Calculated properties

TaWAs₄ (Cmmm, orthorhombic) | DFT (PBE) | cell volume V (Z = 2) 199.4 Å³
In2CuGa (P4/mmm) | r2SCAN meta-GGA | cell volume V 78.28 Å³ | number of formula units Z 1
BaSrAu₂Si₄P₆ (Pm, monoclinic) | optB88-vdW | cell volume V 325.5 Å³ | number of atoms in the cell 14 | volume per atom 23.25 Å³
NaAuO2 (C2/m) | TM | cell volume V (Z = 2) 105.1 Å³ | volume per atom 13.13 Å³
MgCu₂HfTe₄ (I4̄, tetragonal) | PET-MAD-S 1.6 (machine-learned potential) | cell volume V (16 atoms) 476.5 Å³ | volume per atom 29.78 Å³
Ag₂Au₃Sn (P1, triclinic) | MACE-MPA-0 (machine-learned potential) | cell volume V (6 atoms) 113.7 Å³ | volume per atom 18.96 Å³
CsCl₅ (I4/mmm, tetragonal) | r2SCAN+rVV10 | cell volume V (12 atoms) 387.1 Å³
ZrFe₄As₂ (P4₂/mnm, tetragonal) | DFT (PBEsol) | cell volume V 181.2 Å³ | number of formula units Z 2 | volume per atom 12.94 Å³